Formula	Space group	Functional	Result
Li3Ni4Cu	Pmna	DFT-r2SCAN	cell volume V (16 atoms) 173.8 Å³
HfSSe	P3m1	optB88-vdW	cell volume V 72.02 Å³; number of formula units Z 1; volume per atom 24.01 Å³